monoclinic zinc diphosphide, vacant phosphorus site, site 4e at 0.38 0.57 0.72 by DD-RSH-CAM (remark: further charges may be stable) -> zero-phonon line (ZPL) for electron capture at q = +1 0.89 eV, lattice reorganization energy λ (e⁻ capture, initial q = +1) 0.14 eV, average phonon energy for electron capture in charge state +1 38 meV, S (Huang–Rhys, lower bound) for e⁻ capture at q = +1 3.8, classical barrier for nonradiative electron capture in the +1 charge state 0.97 eV, PL peak position for radiative electron capture by the +1 charge state 0.75 eV
TlAg2GaSe4 (space group I-4) by DFT-HSE06 -> theoretical bandgap energy 0.62 eV
Mg6NiRh5 (space group Immm) by DFT-r2SCAN -> DOS at E_F 0.44 per eV per atom
CaNiAs (space group P63/mmc) by DFT-r2SCAN -> nickel 3d occupation number per atom 9.0, occupied Ni 3d band centre relative to E_F -1.56 eV, arsenic 4s occupation number per atom 1.7, occupied As 4s band centre relative to E_F -11.20 eV, arsenic 4p occupation number per atom 4.4, occupied As 4p band centre relative to E_F -3.21 eV